First-principles data

We ran HSE06+D3 on sulvanite-type copper niobium sulfide and found that its volume of the unit cell is 158.5 Å³, its number of formula units Z is 1 and its volume per atom is 19.81 Å³. We ran rVV10 on MgO (space group P4/mmm) and found that its unit cell volume (Z = 1) is 31.72 Å³. We ran PBE on CsScCl3 (space group Pm-3m) and found that its conventional cell volume is 138.5 Å³, its number of atoms in the cell is 5 and its volume per atom is 27.69 Å³. When Zr4AuGa (space group P4/mcc) is calculated with r2SCAN, the volume of the conventional unit cell is 249.5 Å³, the number of atoms in the cell is 12 and the volume per atom is 20.79 Å³. We ran PBEsol on PbMn2S6 (space group P-31m) (remark: not the ground state) and found that its cell volume (Z = 1) is 173.5 Å³. We ran PBE on CuIn2 (space group C2/m) and found that its unit cell volume (Z = 2) is 128.9 Å³ and its volume per atom is 21.48 Å³. We ran PBEsol on TiTa (space group P4/mmm) and found that its cell volume V is 136.6 Å³, its number of formula units Z is 4 and its volume per atom is 17.08 Å³. When hafnium disulfide (HfS2) (space group P42/nmc) is calculated with PBE, the cell volume V (Z = 2) is 122.7 Å³. When AuAg2CuIn (space group R3m) is calculated with SevenNet-l3i5 (machine-learned potential), the cell volume V (hexagonal axes, 15 atoms) is 270.0 Å³. When SrGeTeS6 (space group P-31c) is calculated with r2SCAN, the unit cell volume is 449.0 Å³, the number of atoms in the cell is 18 and the volume per atom is 24.95 Å³. We ran SevenNet-l3i5 (machine-learned potential) on BaAg2Cl8 (space group I422) and found that its unit-cell volume (Z = 2) is 690.8 Å³. We ran PBE on ScVMnOs (space group F-43m) (remark: doubtful) and found that its cell volume V is 231.9 Å³ and its number of atoms in the cell is 16.